Simulation summary

Cu2CoO4 (Fd-3m, cubic); r2SCAN+U; energy of formation -0.92 eV per atom
a-Ge0.4Se0.4S0.2; r2SCAN with HSE06's shift (remark: a learned potential made the glass); refractive index at 1550 nm 2.692
C16H13BrN4O4S (P-1, triclinic); r2SCAN+rVV10 shifted to the HSE06 gap; refractive index at 589 nm (at 38° from a) 1.63; refractive index at 589 nm (at 45° from b) 2.05; refractive index at 589 nm (at 35° from c) 2.98
calcium hafnate (CaHfO3) (Cmcm, orthorhombic); r²SCAN; density 6.88 g/cm³
a-Al2O3-La2O3-Nb2O5 (29 mol% La2O3 and 16 mol% Nb2O5, balance Al2O3); r2SCAN+rVV10 (remark: a learned potential made the glass); electronic dielectric constant 3.57; static dielectric constant 16.2
FeSbO2Br (P2_1, monoclinic); r2SCAN+U+rVV10; electron density of states mass 9.7 m_e; effective density of conduction states at 300 K 7.5e+20 per cm³; distance to the next conduction band of its spin 0.07 eV; hole mass 2.6 m_e; hole density of states mass 4.3 m_e; effective density of valence states at 300 K 2.2e+20 per cm³
Ca2CrTaO6 (C2/m, monoclinic); r2SCAN+U and HSE06; electronic permittivity 4.39; ionic permittivity 19.1; refractive index 2.09; birefringence 0.015; reflectance below the gap 0.125; electronic polarisability 14.6 Å³ per formula unit
Ba2ZnIrO6 (Fm-3m, cubic), T = 300 K; r²SCAN; cubic forces at classical thermal displacements percent of harmonic 19; four phonon percent of heat carrying phonons scattering 13; tunnelling percent of conductivity 6
Co2GeO5 (C2/c, monoclinic); r2SCAN+U; density 6.37 g/cm³; energy above competing phases 50 meV/atom
β-Ga2O3 (C2/m), Cl on O's site next to Zn on Ga's site; r²SCAN; lowest energy found relative to the nearest pair (charge 0, 3.3 Å apart) 0.65 eV; lowest energy found relative to the nearest pair (charge 0, 3.55 Å apart) 0.62 eV; lowest energy found relative to the nearest pair (charge 0, 4.29 Å apart) 0.65 eV; lowest energy found relative to the nearest pair (charge 0, 4.49 Å apart) 0.70 eV
PbGe15O32 (C2, monoclinic); r2SCANh; density 6.74 g/cm³
tungsten(VI) oxide (WO3) (Pbcm, orthorhombic); r2SCAN + spin-orbit coupling; undoped Seebeck coefficient (b, 900 K) -460 μV/K; undoped Seebeck coefficient (c, 900 K) -711 μV/K
Hf2Zn2C (R-3m, rhombohedral); r²SCAN; mean Bader basin volume (Hf) 14.4 Å³; mean Bader basin volume (Zn) 19.3 Å³; mean Bader basin volume (C) 13.1 Å³
SrPtSn2 (Immm, orthorhombic); r²SCAN; interband ε2 (0.5 eV) 34; interband ε2 (0.75 eV) 28; interband ε2 (1 eV) 32; interband ε2 (1.25 eV) 26; interband ε2 (1.5 eV) 20; interband ε2 (2 eV) 14
Zr3Ga3Al (C2/m, monoclinic); r2SCAN+rVV10; surface energy of the lowest termination of the easiest face 1.70 J/m²; work function of the lowest termination of the easiest face 4.69 eV
Y3AlGe3 (Cmcm); r²SCAN; elastic constant (C11) 157 GPa; elastic constant (C12) 47.3 GPa; elastic constant (C13) 55.1 GPa; elastic constant (C22) 171 GPa; elastic constant (C23) 36.0 GPa; elastic constant (C33) 156 GPa
FeAsO2Cl (P2_1/m, monoclinic); r2SCAN+U; field gradient Vzz (Fe) 16.7 ×10²¹ V/m²; field gradient's asymmetry (Fe) 0.70; field gradient Vzz (As) -24.1 ×10²¹ V/m²; field gradient's asymmetry (As) 0.47; quadrupole coupling size (As) 181 MHz; highest NQR line (As) 94.0 MHz
CaF2(110) covered by Sm(0001); r2SCAN+rVV10; shortest distance across 2.39 Å; interface dipole 2.19 eV
BaCa2Ga2Al2 (R-3m); r²SCAN; volume 27.2 Å³ per atom
Fe4Ni5 (I4/mmm), (100) surface, 11.3 Å film; MACE-MPA-0 (machine-learned potential); surface energy 2.67 J/m²
Ca2Mg3Pd (R-3m); r²SCAN; energy of formation -0.28 eV per atom
Au6ZnGa2 (C2/m); r²SCAN; interband ε2 (0.5 eV) 109; interband ε2 (0.75 eV) 86; interband ε2 (1 eV) 61; interband ε2 (1.25 eV) 48; interband ε2 (1.5 eV) 30; interband ε2 (2 eV) 15
BaCu6Sn2 (P4/mmm, tetragonal); HSE06; calculated band gap 0.00 eV
BaPd2Bi2(001) (P2_1/m, monoclinic), terminated by Pd over 2 Bi and, on the other side, terminated by Ba over Bi; r2SCAN+rVV10; mean surface energy 0.96 J/m²; mean tensile surface stress averaged over directions 0.1 N/m